Computed values

formula; space group; functional; remark; result
Ta2Nb3Ag; Cmmm; HSE06; -; "unit cell volume 214.2 Å³; number of formula units Z 2"
CdHgS2; P-4m2; PBEsol; -; "unit cell volume 100.6 Å³; number of formula units Z 1; volume per atom 25.16 Å³"
Al6P4AsSb; Cm; PBE; -; "unit cell volume 544.6 Å³; number of formula units Z 2"
zinc selenide; Pnnm; r2SCAN+rVV10; -; "unit cell volume 1264 Å³; number of atoms in the cell 56"
half-Heusler ScAuSn; -; r²SCAN; -; "unit cell volume 270.1 Å³; number of atoms in the cell 12; volume per atom 22.51 Å³"
LiMgPd2; Fm-3m; r²SCAN; -; unit cell volume (Z = 4) 230.2 Å³
Rb2IBr3; P4_2/nmc; r2SCAN+rVV10; -; "unit cell volume 500.4 Å³; number of atoms in the cell 12"
FeCoAl4; P4/mmm; PBEsol; -; "unit cell volume 75.12 Å³; number of atoms in the cell 6"
Nb3CrAl2B2; P3m1; PET-OMat-S (machine-learned potential); -; "unit cell volume 116.1 Å³; number of atoms in the cell 8"
Li3AgCl4; Pm-3m; PBE; -; unit cell volume (8 atoms) 153.2 Å³
HfNb5N6; P-6m2; r²SCAN; -; unit cell volume (12 atoms) 129.6 Å³
SbS8Cl3; P-1; r2SCAN+rVV10; -; "unit cell volume 629.0 Å³; number of formula units Z 2; volume per atom 26.21 Å³"
Pb2AsNbO6; Pmm2; PBEsol; -; "unit cell volume 144.1 Å³; number of formula units Z 1"
Co3Ni; P-6m2; PBEsol; -; unit cell volume (4 atoms) 41.51 Å³
Y2Rh2PbSi; Imma; HSE03; -; unit cell volume (24 atoms) 504.1 Å³
LaPt2Sn; R-3m; PET-OMAD-S (machine-learned potential); -; "unit cell volume (hexagonal axes, 12 atoms) 265.6 Å³; volume per atom 22.13 Å³"
FePtB2; Amm2; LDA; doubtful; "unit cell volume 72.14 Å³; number of formula units Z 2"
Nb6Ta4MoTi; Imm2; MACE-MPA-0 (machine-learned potential); -; "unit cell volume (Z = 2) 428.4 Å³; volume per atom 17.85 Å³"
Ni3Cu; I4/mmm; PBEsol; -; "unit cell volume 169.3 Å³; number of formula units Z 4"
B2 CuSc; Pm-3m; PET-OMAD-S (machine-learned potential); -; "unit cell volume (2 atoms) 33.06 Å³; volume per atom 16.53 Å³"
Li2BiSbO6; Pnn2; r²SCAN; -; "unit cell volume 230.4 Å³; number of atoms in the cell 20"
InAl3S4; P63mc; PET-MAD-S 1.6+D3(BJ) (machine-learned potential); -; "unit cell volume 363.2 Å³; number of formula units Z 2; volume per atom 22.70 Å³"
Ti4Cd; Fmmm; optPBE-vdW; -; "unit cell volume 359.2 Å³; number of formula units Z 4"
HfTi2S6; P21/m; r²SCAN; -; "unit cell volume 384.3 Å³; number of formula units Z 2; volume per atom 21.35 Å³"
Al2PAs; P-4m2; PET-MAD-S 1.6 (machine-learned potential); -; "unit cell volume 86.80 Å³; number of atoms in the cell 4"
Pd5Ag2; C2/c; PET-OMat-S (machine-learned potential); -; unit cell volume (Z = 4) 448.1 Å³
CdZnS2; P3m1; PBE; -; "unit cell volume 91.77 Å³; number of formula units Z 1; volume per atom 22.94 Å³"
In2Ga3P2Sb3; R3m; LDA; -; "unit cell volume (hexagonal axes) 798.9 Å³; number of atoms in the cell 30"
Mg4SnSe5; Immm; r²SCAN; -; unit cell volume (Z = 2) 441.7 Å³
Ca2Ni6SnC; R-3m; MACE-MPA-0 (machine-learned potential); -; "unit cell volume (hexagonal axes) 458.9 Å³; number of atoms in the cell 30; volume per atom 15.30 Å³"
MgCdSSe; R3m; revPBE; -; "unit cell volume (hexagonal axes) 255.2 Å³; number of atoms in the cell 12"
ZrHf2SSe5; P3m1; r2SCAN+D3(BJ); -; "unit cell volume (9 atoms) 223.4 Å³; volume per atom 24.82 Å³"